Simulation summary

Q: What does r2SCAN+rVV10 give for Y4GeBiTe2 in P2/m?
A: The unscreened Drude ħω_p is 3.42 eV, the smallest principal Drude plasma energy ħω_p is 3.32 eV, the lowest plasmon excitation energy is 0.92 eV, the spectral width of the transmission window above the plasmon is 0.21 eV, the solar absorptance of an opaque sample is 62 % and the luminous transmittance of a 10 nm thick film is 38 %.

Task: estimate the r2SCAN meta-GGA result for Mg$_3$Se$_2$Te in Imm2 (remark: without LO-TO splitting).
Answer: ω$_{max}$(Γ) 294 cm⁻¹

Q: What does r2SCAN meta-GGA give for Ca4IrIn in C2/c?
A: The imaginary part of the dielectric constant due to interband transitions at 0.5 eV is 56, the imaginary part of the dielectric constant due to interband transitions at 0.75 eV is 50, the imaginary part of the dielectric constant due to interband transitions at 1 eV is 36, the imaginary part of the dielectric constant due to interband transitions at 1.25 eV is 26, the imaginary part of the dielectric constant due to interband transitions at 1.5 eV is 19 and the imaginary part of the dielectric constant due to interband transitions at 2 eV is 11.

Task: estimate the r2SCAN+rVV10 result for RbLiBa$_2$Hg$_2$Se$_2$S$_2$F$_2$ in C2/m.
Answer: total magnetic moment per atom 0.0 μ_B/atom

Q: What does r2SCAN meta-GGA give for TiPd$_6$Sb in P4/mmm?
A: The number of electrons in occupied 5p states per Sb atom is 3.2 and the mean energy of the filled antimony 5p states measured from the Fermi level is -4.87 eV.

Q: What does HSE06 + spin-orbit coupling give for holes in Ca$_2$Al(SO$_4$)$_2$ClF$_2$·4H$_2$O in I4/m (remark: The holes are so heavy that they may hop rather than move in bands, which the calculation assumes)?
A: The peak relaxation-time-normalized power factor at 300 K is 1.2 ×10¹⁰ W/(m K² s), the peak relaxation-time-normalized power factor at 600 K is 1.1 ×10¹⁰ W/(m K² s) and the peak relaxation-time-normalized power factor at 900 K is 0.88 ×10¹⁰ W/(m K² s).

Task: estimate the r2SCAN+U+rVV10 result for TlBiCo$_2$Cl$_8$ in R$\bar{3}$.
Answer: hole effective mass in the ab plane 9.8 m_0 and m$_h$* (∥ c) 16 m_0

Task: estimate the r2SCAN meta-GGA result for CsCl-type lead sulphide (at 3 GPa).
Answer: electronic DOS in a window of about ±0.2 eV centered on the Fermi energy 0.255 states/eV per atom and average band velocity magnitude at E$_F$ 4.433 10⁵ m/s